Calculated properties

We ran r2SCAN meta-GGA on tetragonal WRh<sub>2</sub>Cu in I4/mmm, no. 139 and found that its mean atomic volume is 13.6 Å3/atom. We ran r2SCAN meta-GGA on the carbon-carbon pair (C<sub>Ge</sub>–C<sub>Ge</sub>) in diamond-cubic Ge in Fd-3m, no. 227 and found that its binding energy of the complex (isolated defects minus complex) for (C<sub>Ge</sub>–C<sub>Ge</sub>)<sup>0</sup> formed from C<sub>Ge</sub><sup>0</sup> + C<sub>Ge</sub><sup>0</sup> is -1.04 eV.